With DFT (PBE), we obtain for WMoO4 in Cmmm a volume of the unit cell of 134.9 Å³ and a number of formula units Z of 2.

With DFT (PBEsol), we obtain for B1-MoN in Fm-3m a volume of the conventional unit cell of 79.23 Å³ and a number of formula units Z of 4.

With MACE-MPA-0 (machine-learned potential), we obtain for RhPtNi3Al10 in Pm a unit-cell volume (15 atoms) of 241.9 Å³.

Calculations on CoGe2I6 in C2/m with r2SCAN+rVV10 yield a cell volume V (Z = 2) of 613.9 Å³ and a volume per atom of 34.11 Å³.

Calculations on Zr2NiZn in P4/mmm with HSE12s yield a cell volume of 69.47 Å³, a number of formula units Z of 1 and a volume per atom of 17.37 Å³.

With r2SCAN-L, we obtain for BaPtAl2 in R-3m a cell volume V (hexagonal axes, 12 atoms) of 297.6 Å³ and a volume per atom of 24.80 Å³.

With DFT (PBEsol), we obtain for ZnCd3SeTe3 in R3m a volume of the conventional unit cell (hexagonal axes) of 746.7 Å³, a number of formula units Z of 3 and a volume per atom of 31.11 Å³.

Calculations on BaPtIrSi2 in I-4m2 with DFT (PBEsol) yield a unit-cell volume (Z = 2) of 204.3 Å³.

With DFT (PBEsol), we obtain for BaSr2Sn3O9 in P4/mmm a cell volume of 204.4 Å³ and a number of atoms in the cell of 15.

With SevenNet-0 (machine-learned potential), we obtain for LaCu2InO4 in C2/m a conventional cell volume (16 atoms) of 260.9 Å³.

With DFT (LDA), we obtain for ordered Zr0.5Ti0.5S2 in Imma a conventional cell volume of 479.4 Å³ and a number of atoms in the cell of 24.

Calculations on LaBiSb in Cmcm with r2SCAN+D4 yield a cell volume V of 797.3 Å³, a number of formula units Z of 8 and a volume per atom of 33.22 Å³.

Calculations on Ba2Ag2S3O in Fmmm with MACE-MPA-0 (machine-learned potential) yield a unit cell volume of 774.6 Å³ and a number of atoms in the cell of 32.

Calculations on Rb3LuF6 in C2/m with DFT (r2SCAN) yield a volume of the unit cell of 410.4 Å³, a number of atoms in the cell of 20 and a volume per atom of 20.52 Å³.

With SCAN, we obtain for MgLaNi2Bi2 in P-3m1 a unit cell volume (Z = 1) of 127.6 Å³.

With DFT (r2SCAN), we obtain for Ti6Sn2C5 in P-3m1 a volume of the conventional unit cell (Z = 1) of 165.6 Å³.